DFT results

## tetragonal Fe<sub>2</sub>LaC<sub>2</sub> (space group I4/mmm, no. 139), (001) plane strained biaxially by +4.5%, remaining dimensions unchanged
DFT (PBEsol) results
lowest ω<sub>opt</sub>(Γ) (< 0 if imaginary): 83.47 cm-1

## orthorhombic V<sub>2</sub>UCaO<sub>9</sub> (space group Pmn2<sub>1</sub>, no. 31)
r2SCAN meta-GGA results
ΔH<sub>f</sub>: -2.98 eV/atom

## orthorhombic HgCd<sub>2</sub>S<sub>2</sub>Te (space group Imm2, no. 44)
HSE06 hybrid DFT results
volume per atom: 28.5 Å³ per atom

## rhombohedral Ag<sub>4</sub>Ti<sub>4</sub>C<sub>3</sub> (space group R-3m, no. 166)
r2SCAN meta-GGA results
ΔH<sub>f</sub>: -0.57 eV/atom

## Cu4Zn3Al2 (space group P-3m1)
r2SCAN meta-GGA results
real part of the relative permittivity at 633 nm: 1.7
ε″(633 nm): 33

## Ba2Ag4SnBi3 (space group P-4m2)
r²SCAN+rVV10 results
ħω_p (intraband, unscreened): 3.19 eV
smallest principal value of unscreened ħω_p: 1.88 eV
lowest plasmon energy: 10.81 eV
solar energy absorption of an opaque layer: 48 %
visible light transmittance of a 10 nm film: 32 %
width of the hyperbolic region: 0.13 eV

## cubic V<sub>2</sub>TiO<sub>4</sub> (space group Fd-3m, no. 227)
r²SCAN+U results
calculated minimum vertical gap between the valence and conduction bands: 1.38 eV

## trigonal Cu<sub>3</sub>Te<sub>2</sub> (space group P-3m1, no. 164)
rMS-RPBEl results
ΔH<sub>f</sub>: 0.02 eV/atom

## monoclinic VHf<sub>2</sub>NaF<sub>11</sub> (space group C2/m, no. 12)
r²SCAN+U and HSE06 results
remark: has imaginary modes
ion-clamped dielectric constant: 2.13
refraction index: 1.46
birefringence Δn: 0.002
electronic zero-frequency reflectivity R(0): 0.035
α<sub>el</sub>: 14.1 Å³ per formula unit
frequency of the highest polar LO mode: 653 cm-1

## tetragonal NiScC<sub>2</sub> (space group P4/nmm, no. 129)
r2SCAN meta-GGA results
volume per atom: 10.2 Å³ per atom

## CaLaFeVO6 (space group Pc)
r²SCAN+U shifted to the HSE06 gap results
calculated onset energy in excess of the band gap E<sub>g</sub>: 0.18 eV
optical absorption edge at 10 μm⁻¹ (direct transitions only): 3.20 eV
absorption coefficient at 589 nm from direct transitions: 0.00 per μm
theoretical maximum power conversion efficiency of a 0.5 μm thick solar cell from direct absorption: 10.3 %

## rhombohedral InPF<sub>6</sub> (01-12) surface (space group R-3m, no. 166)
r2SCAN meta-GGA results
surface energy γ: 0.07 J/m2

## orthorhombic Cu<sub>4</sub>LaSr<sub>3</sub>O<sub>8</sub> (space group Pmc2<sub>1</sub>, no. 26)
r2SCAN meta-GGA results
critical temperature for antiferromagnetic order: 284 K
mean-field estimate of the ordering temperature: 429 K
θ<sub>CW</sub>: -293 K
magnon bandwidth: 714 meV
maximum spin-wave velocity: 140 km/s
minimum magnon velocity v<sub>min</sub>: 80 km/s

## hexagonal Cu<sub>2</sub>Nb (space group P6/mmm, no. 191), 12 GPa
r2SCAN meta-GGA results
remark: doubtful
lowest ω<sub>opt</sub>(Γ) (< 0 if imaginary): 111.7 cm-1

## trigonal InBaSiH (space group P3m1, no. 156)
r2SCAN meta-GGA results
E<sub>hull</sub>: 12 meV per atom
E<sub>coh</sub>: 3.33 eV/atom
calculated density: 4.98 g/cc

## tetragonal SnBeP<sub>2</sub> (space group I-42d, no. 122)
strained cells' stresses (r²SCAN+rVV10) results
longitudinal elastic modulus (AMSET input): 154 GPa

## cubic InRu<sub>2</sub>Hf (space group Fm-3m, no. 225)
DFT (PBEsol) results
electrical resistivity at 300 K: 30.0 uOhm cm

## CaScAuZn (space group P4mm)
r2SCAN meta-GGA results
volume-specific absorption cross-section σ<sub>abs</sub>/V of a small sphere in H₂O (400–700 nm): 27 μm²/μm³
volume-specific absorption cross-section σ<sub>abs</sub>/V of a small sphere in H₂O (700–1350 nm): 6.7 μm²/μm³

## tetragonal AlPtLaGe<sub>2</sub> (space group I4mm, no. 107)
r2SCAN meta-GGA results
optical reflectivity R at 450 nm: 50 %
optical reflectivity R at 550 nm: 56 %
optical reflectivity R at 633 nm: 59 %
optical reflectivity R at 650 nm: 60 %

## orthorhombic PdIr<sub>2</sub>Cr<sub>3</sub>Zr<sub>6</sub> (space group Cmmm, no. 65)
TM results
density of electronic states g(E) within roughly 0.4 eV on either side of the Fermi level: 0.737 states/eV per atom
spin polarization ratio near the Fermi energy: -45.22 %
highest spin magnetic moment among all atomic sites: 1.638 μ_B

## ErCrO4 (space group I4122)
HSE06 hybrid DFT results
remark: 4f levels left out
calculated E<sub>gap</sub>: 1.95 eV

## tetragonal Sn<sub>2</sub>Pt<sub>2</sub>HfLu (100) surface (space group I-42d, no. 122)
r2SCAN meta-GGA results
work function: 4.23 eV

## C20H14N2O8 (space group P-1), at 2 GPa
r²SCAN+D3(BJ) results
calculated direct band gap: 1.402 eV

## tetragonal SnAu<sub>7</sub>Ca<sub>2</sub> (space group P-4m2, no. 115)
r2SCAN meta-GGA results
average Bader volume of Ca: 14.2 Å3
average Bader volume of Au: 24.2 Å3
average Bader volume of Sn: 20.0 Å3